Computed values

Ru₂O₅ (space group #15), bands: r2scan
functional: r²SCAN
W (frontier d-orbital bandwidth): 3.20 eV
largest hopping integral in the frontier d bands: 0.560 eV
dimensionality of the strong-hopping network: 1
frontier d-level spread: 0.32 eV